DFT results

With DFT (PBE), we obtain for Ba2ZrTaO6 in P4/mmm, No. 123 a unit cell volume of 145.8 Å³ and a number of formula units Z of 1. With DFT (r2SCAN), we obtain for Ca2VO4 in I4/mmm a unit cell volume of 166.6 Å³ and a number of formula units Z of 2.